ThCr2Si2-type BaRu2As2 / r²SCAN / average surface energy of the equilibrium crystal shape: 1.08 J m⁻² / Wulff area fraction of the main facet family: 31 % / equilibrium crystal shape (ECS) flatness: 1.83 / elongation of the equilibrium crystal shape: 1 / ECS sphericity: 0.90 / E_form (5 nm NP): -0.620 eV per atom
ScAlN2(100) [wurtzite (11-20)] on top of dicalcium silicide (100) / r²SCAN+rVV10 with HSE06 band edges / ΔEv (ScAlN2 relative to Ca2Si): -3.47 eV / ΔEc (ScAlN2 relative to Ca2Si): 0.0598 eV